crystal	space group	functional	unit-cell volume (Z = 8) [Å³]
C54 TiSi2	Fddd	PBE	340.0